{"compound": "UGeO4", "space_group": "I41/amd", "method": "r2SCAN", "maximum local spin moment [μB]": 1.694}